Calculated properties

chromium disilicide [I4/mmm] | SevenNet-0 (machine-learned potential) | unit cell volume: 71.55 Å³ | number of atoms in the cell: 6
beryllium perrhenate [C2/m] | vdW-DF3-opt2 | unit cell volume: 304.9 Å³ | number of formula units Z: 2
normal spinel magnesium aluminate | PBEsol, at 300 K with vibrations, on the crystal relaxed again in that | unit cell volume: 539.3 Å³ | number of atoms in the cell: 56
CdPbCs2Br6 [P4/mmm] | DFT (PBE) | unit cell volume (Z = 1): 391.9 Å³ | volume per atom: 39.19 Å³
LiSc12N6H11F30 [P1] | r2SCAN meta-GGA | unit cell volume: 732.0 Å³ | number of atoms in the cell: 60
MnTa5 [Cmmm] | SevenNet-l3i5 (machine-learned potential) | unit cell volume: 206.6 Å³ | number of atoms in the cell: 12
InIrO [P-3] | r2SCAN meta-GGA | unit cell volume: 1058 Å³ | number of formula units Z: 24
Sr4SbAs2 [I-42d] | r2SCAN+rVV10 | unit cell volume: 884.5 Å³ | number of atoms in the cell: 28